First-principles data

Q: What does BLYP give for the hexagonal ZrPo(10-10) surface [P6₃/mmc] (13.0 Å thick film)?
A: The density of states within about 0.2 eV of the Fermi level is 0.518 states/eV per atom.

Q: What does rev-vdW-DF2 give for the (110) surface of ZrIr2Zn [Fm-3m] (6.6 Å film) (remark: doubtful)?
A: The density of states within about 0.2 eV of the Fermi level is 0.646 states/eV per atom.

Task: estimate the DFT-HSE06 result for cubic HfIrGa [F-43m] (using the HfIrSn cell parameters).
Answer: density of states within about 0.2 eV of the Fermi level 1.316 states/eV per atom and mean Fermi velocity 2.942 10⁵ m/s

Q: What does DFT-PBEsol give for the tetragonal ThAsS(101) surface [P4/nmm] (10.7 Å thick film) (remark: doubtful)?
A: The density of states within about 0.2 eV of the Fermi level is 0.294 states/eV per atom.

Task: estimate the r2SCAN+rVV10 result for monoclinic FeCo₃Pd [P2₁/m].
Answer: density of states within about 0.2 eV of the Fermi level 0.705 states/eV per atom, spin polarisation near the Fermi level -56.98 % and largest spin moment on one atom 3.105 μB

Q: What does DFT-PBEsol give for cubic ordered In₀.₇₅Ga₀.₂₅N [Pm-3m]?
A: The density of states within about 0.2 eV of the Fermi level is 0.225 states/eV per atom, the shear modulus (Hill average) is 107.2 GPa, the Young's modulus (Hill average) is 269.7 GPa, the elastic constant C11 is 290.5 GPa, the elastic constant C12 is 133.8 GPa and the elastic constant C44 is 132.2 GPa.

Task: estimate the DFT-HSE06 result for hexagonal Ti₂CSi [P6₃/mmc] (+1% equibiaxial strain in (0001)).
Answer: density of states within about 0.2 eV of the Fermi level 0.283 states/eV per atom, energy relative to the unstrained cell 3.022 meV/atom and mean in-plane stress, positive in tension 3.664 GPa

Q: What does AM05 give for Hf2PdNi3Al2 [P3m1]?
A: The density of states within about 0.2 eV of the Fermi level is 0.603 states/eV per atom.

Q: What does DFT (LDA) give for monoclinic InGa₃N₃As [Cm]?
A: The density of states within about 0.2 eV of the Fermi level is 0.060 states/eV per atom.

Q: What does HSE12 give for inverse Heusler Mn₂FeAl [F-43m] (using the Mn₂FeGa cell parameters)?
A: The density of states within about 0.2 eV of the Fermi level is 0.303 states/eV per atom, the spin polarisation near the Fermi level is -35.25 % and the largest spin moment on one atom is 4.398 μB.

Q: What does DFT-HSE06 give for CaLaPt4 [Immm]?
A: The density of states within about 0.2 eV of the Fermi level is 0.694 states/eV per atom.

Q: What does DFT-r2SCAN give for orthorhombic AgTeS₂ [Pmn2₁] (-1% equibiaxial strain in (010)) (remark: doubtful: the average over energy may be far from the value at the Fermi level itself, and can even change the other way)?
A: The density of states within about 0.2 eV of the Fermi level is 0.183 states/eV per atom.